Simulation summary

crystal; symmetry; case; functional; remark; result
cobalt iron selenide CoFeSe₂; #115; temperature: 300; r2SCAN meta-GGA; without scattering by spins; "largest principal value of the r2SCAN BTE lattice thermal conductivity tensor at room temperature 16.77 W m-1 K-1; isotopically pure average lattice thermal conductivity at room temperature (r2SCAN, BTE) 16.71 W m-1 K-1; aa component of the lattice thermal conductivity tensor at room temperature (BTE with r2SCAN force constants) 16.77 W m-1 K-1; phonon thermal conductivity along b at room temperature from r²SCAN Boltzmann transport calculations 16.77 W m-1 K-1; c-axis lattice thermal conductivity at room temperature from the Boltzmann transport equation with r2SCAN 15.40 W m-1 K-1"
La-Ru-Pd compound La₂RuPd; #38; -; HSE06 hybrid DFT; -; cell volume per atom 24.5 Å³/atom
Ba-Pt-Au-Ga compound Ba₂PtAu₃Ga₄; #115; -; r2SCAN meta-GGA; -; "intraband plasma frequency 4.46 eV; root-mean-square Fermi velocity 5.93 ×10⁵ m/s; ρλ 15.7 ×10⁻¹⁶ Ω m²; min. plasma freq. 3.23 eV; maximum plasma frequency 4.96 eV; product of bulk resistivity and mean free path (ρ0λ) along the optimal axis 12.5 ×10⁻¹⁶ Ω m²"
barium cobalt copper nitride Ba₂CoCuN₂; #47; -; r2SCAN meta-GGA; -; "DOS within ~0.4 eV of EF 0.428 states/eV per atom; maximum atom-resolved spin moment 1.540 μ_B; electron spin polarization in an energy window around EF -3.70 %"
Ir-Cu-Zn compound IrCu₇Zn₃; #8; -; r2SCAN meta-GGA; -; "Ir 5d partial density of states at the Fermi level per eV per Ir atom 0.83; Cu 3d partial density of states at the Fermi level per eV per Cu atom 0.12; Zn 3d partial density of states at the Fermi level per eV per Zn atom 0.006"
silver copper tantalum telluride Ag₂CuTaTe₄; #111; -; r²SCAN+rVV10; -; "mean force-constant self-term for Ag 73 N/m; mean force-constant self-term for Cu 89 N/m; mean force-constant self-term for Ta 255 N/m; mean force-constant self-term for Te 133 N/m"
Sc-Zn-In compound Sc₂ZnIn; #225; -; r2SCAN meta-GGA; -; K0 77 GPa
barium palladium platinum arsenide Ba₂PdPt₄As₃; #115; -; r2SCAN meta-GGA; -; "principal component of the electric field gradient at the barium site -1.25 ×10²¹ V/m²; asymmetry parameter η of the Ba EFG tensor 0.52; magnitude of e²qQ/h at the Ba site 7.11 MHz; highest pure quadrupole resonance frequency of barium 3.71 MHz"